Computed values

According to DFT-HSE06, rhombohedral LiRhSe$_{2}$ in R$\bar{3}$m has a lowest optical phonon at the zone centre (negative if imaginary) of 99.24 cm⁻¹.

At the SevenNet-0 (machine-learned potential) level, orthorhombic TiMo$_{2}$Sn in Ama2 shows a lowest optical phonon at the zone centre (negative if imaginary) of 83.21 cm⁻¹.

At the HSE06+D3(BJ) level, monoclinic MgSnO$_{3}$ in P2$_{1}$/m shows a lowest optical phonon at the zone centre (negative if imaginary) of 88.29 cm⁻¹.

According to DFT-PBEsol, chalcopyrite ZnSiAs$_{2}$ in I$\bar{4}$2d has a lowest optical phonon at the zone centre (negative if imaginary) of 71.01 cm⁻¹.

According to DFT-r2SCAN, rhombohedral In$_{3}$GaAlN$_{5}$ in R3m (under biaxial strain of -3% in the (10$\bar{1}$0) plane) has a lowest optical phonon at the zone centre (negative if imaginary) of 51.44 cm⁻¹.

At the DFT-PBEsol level, trigonal Ti$_{2}$MoVN$_{4}$ in P3m1 (with the lattice vectors of Cr$_{2}$MoVN$_{4}$) shows a lowest optical phonon at the zone centre (negative if imaginary) of 178.9 cm⁻¹.

According to DFT-r2SCAN, trigonal Cs$_{3}$FCl$_{2}$ in P$\bar{3}$m1 has a lowest optical phonon at the zone centre (negative if imaginary) of 42.26 cm⁻¹.

According to DFT (LDA), orthorhombic NbW$_{3}$ in Immm has a lowest optical phonon at the zone centre (negative if imaginary) of 152.7 cm⁻¹.

According to DFT-PBEsol, Cs2TeBr4I2 in I4/mmm has a lowest optical phonon at the zone centre (negative if imaginary) of 14.78 cm⁻¹.

At the DFT-HSE06 level, tetragonal Li$_{2}$BaZrO$_{4}$ in I$\bar{4}$2m shows a lowest optical phonon at the zone centre (negative if imaginary) of 139.2 cm⁻¹.

At the SOGGA level, Ba3Mg2As4 in C2/m (at 4.5 GPa) shows a lowest optical phonon at the zone centre (negative if imaginary) of 67.38 cm⁻¹.

At the PET-MAD-S 1.6 (machine-learned potential) level, rhombohedral Ba$_{2}$RhCu$_{2}$ in R$\bar{3}$m shows a lowest optical phonon at the zone centre (negative if imaginary) of 33.04 cm⁻¹.

According to MACE-MPA-0 (machine-learned potential), tetragonal TaPd$_{2}$Ga in P4/mmm has a lowest optical phonon at the zone centre (negative if imaginary) of 83.26 cm⁻¹.

At the DFT-HSE06 level, orthorhombic CdBe$_{3}$Te$_{4}$ in Pmm2 shows a lowest optical phonon at the zone centre (negative if imaginary) of 50.17 cm⁻¹.

At the DFT-PBEsol level, monoclinic BeMg$_{3}$Te$_{4}$ in Cm shows a lowest optical phonon at the zone centre (negative if imaginary) of 37.07 cm⁻¹, a mean electronic relative permittivity of 6.154 and a long-wavelength refractive index (mean over directions) of 2.481.

According to DFT-PBEsol, LN-type ZnTiO$_{3}$ (uniaxially strained by +1.6% along [1$\bar{1}$00], zero transverse strain) has a lowest optical phonon at the zone centre (negative if imaginary) of 117.4 cm⁻¹, a mean electronic relative permittivity of 6.143 and a long-wavelength refractive index (mean over directions) of 2.478.

At the SevenNet-l3i5+D3(BJ) (machine-learned potential) level, CsTaOBrF3 in P1 shows a lowest optical phonon at the zone centre (negative if imaginary) of 47.21 cm⁻¹.

According to DFT-r2SCAN, orthorhombic NiGe in Pmmn has a lowest optical phonon at the zone centre (negative if imaginary) of 122.9 cm⁻¹.

At the PET-OMAD-S (machine-learned potential) level, hexagonal HfAgGa in P$\bar{6}$m2 (with the lattice vectors of HfPdGa) shows a lowest optical phonon at the zone centre (negative if imaginary) of 84.63 cm⁻¹.

At the DFT-PBEsol level, trigonal TaWMo$_{2}$C$_{4}$ in P3m1 shows a lowest optical phonon at the zone centre (negative if imaginary) of 117.4 cm⁻¹.

According to HSE06+D3, monoclinic GaSeCl in P2$_{1}$/m (with the lattice vectors of GaSCl) has a lowest optical phonon at the zone centre (negative if imaginary) of 56.46 cm⁻¹.

At the HSE12s level, rhombohedral MgSc$_{2}$C in R$\bar{3}$m (with the lattice vectors of MgSc$_{2}$O) shows a lowest optical phonon at the zone centre (negative if imaginary) of 122.1 cm⁻¹.

At the PET-OMat-S (machine-learned potential) level, Nb4AlGeC2 in P-6m2 shows a lowest optical phonon at the zone centre (negative if imaginary) of 86.77 cm⁻¹.

According to DFT-PBEsol, orthorhombic SrGa$_{2}$Se$_{2}$Te$_{2}$ in Cccm (with the lattice vectors of BaGa$_{2}$Se$_{2}$Te$_{2}$) has a lowest optical phonon at the zone centre (negative if imaginary) of 34.11 cm⁻¹.